DFT results

CuO$_{6}$SrTe (P$\bar{3}$1c), +2.4% (0001) biaxial strain | GGA-PBEsol | electronic DOS in a window of about ±0.4 eV centered on the Fermi energy: 0.512 states/eV per atom | strain energy: 10.11 meV atom⁻¹ | mean in-plane stress σ$_{∥}$ (positive = tensile): 5.095 GPa
In2Al4N5As (P3m1), on the lattice of Ga2Al4N5As | r2SCAN+rVV10 | electronic DOS in a window of about ±0.4 eV centered on the Fermi energy: 0.079 states/eV per atom
CoOsSn$_{4}$ (I422) | r2SCAN-L | electronic DOS in a window of about ±0.4 eV centered on the Fermi energy: 0.642 states/eV per atom
Fe$_{4}$TaZn (F$\bar{4}$3m), neutral vacancy on the Ta sublattice (V$_{\mathrm{Ta}}$), 24-atom supercell | r²SCAN | electronic DOS in a window of about ±0.4 eV centered on the Fermi energy: 0.667 states/eV per atom | electron spin polarization in an energy window around E$_{F}$: -20.40 % | net spin magnetic moment per cell: 32.84 Bohr magnetons | highest spin magnetic moment among all atomic sites: 2.410 Bohr magnetons
marcasite cobalt dinitride | r2SCAN+SOC | electronic DOS in a window of about ±0.4 eV centered on the Fermi energy: 0.279 states/eV per atom | highest spin magnetic moment among all atomic sites: 0.562 Bohr magnetons | maximum absolute site-resolved orbital moment m$_{orb}$: 0.011 Bohr magnetons
Pd$_{5}$SbTi (P4/mmm), neutral vacancy on the Ti sublattice (V$_{\mathrm{Ti}}$), 28-atom supercell | HSE | electronic DOS in a window of about ±0.4 eV centered on the Fermi energy: 0.241 states/eV per atom
Ti2CuAl2 (I4mm) | GGA-PBEsol | electronic DOS in a window of about ±0.4 eV centered on the Fermi energy: 0.699 states/eV per atom
FeNiCo6Al4 (Pmmm), 1 + 1 superlattice | r²SCAN | electronic DOS in a window of about ±0.4 eV centered on the Fermi energy: 0.448 states/eV per atom | electron spin polarization in an energy window around E$_{F}$: -25.65 % | highest spin magnetic moment among all atomic sites: 2.960 Bohr magnetons
BaLaAl2O6 (Fm-3m), Sc substituting for La, 1 in 4 | r2SCAN+D3(BJ)-ATM | electronic DOS in a window of about ±0.4 eV centered on the Fermi energy: 0.614 states/eV per atom
AgBaGaGe$_{2}$ (I$\bar{4}$m2) | r²SCAN | electronic DOS in a window of about ±0.4 eV centered on the Fermi energy: 0.263 states/eV per atom
Au$_{4}$Ti (C2/m), substitutional In impurity at the Au site (In$_{\mathrm{Au}}$), 1 of 24 replaced | r2SCAN+SOC (remark: doubtful: the average over energy may be far from the value at the Fermi level itself, and can even change the other way) | electronic DOS in a window of about ±0.4 eV centered on the Fermi energy: 0.703 states/eV per atom
Co$_{2}$HfIn (Immm) | mBEEF | electronic DOS in a window of about ±0.4 eV centered on the Fermi energy: 0.739 states/eV per atom | electron spin polarization in an energy window around E$_{F}$: -24.02 % | highest spin magnetic moment among all atomic sites: 1.029 Bohr magnetons
Hf$_{2}$N$_{6}$NbZr$_{3}$ (P3m1), lattice fixed to that of Zr$_{3}$Ti$_{2}$NbN$_{6}$ | r2SCAN+SOC | electronic DOS in a window of about ±0.4 eV centered on the Fermi energy: 0.309 states/eV per atom
TaWSe4 (Pmma) | optB88-vdW | electronic DOS in a window of about ±0.4 eV centered on the Fermi energy: 0.487 states/eV per atom
Cl$_{8}$KNa$_{2}$Pb$_{2}$ (P$\bar{1}$) | PBEsol+D3 | electronic DOS in a window of about ±0.4 eV centered on the Fermi energy: 0.323 states/eV per atom
Pd$_{9}$Sc$_{2}$Te (P4/mmm), substitutional Pt impurity at the Pd site (Pt$_{\mathrm{Pd}}$) (site 4 of 4), doped with 11.1% platinum | r2SCAN+D3(BJ)-ATM+SOC | electronic DOS in a window of about ±0.4 eV centered on the Fermi energy: 0.583 states/eV per atom